Calculated properties

According to r2SCAN+U, the (130) surface of CaFe4O6 (Cmcm) (ending in half a plane of CaO over O) has a local moment on the iron atoms nearest the surface of 3.80 Bohr magnetons.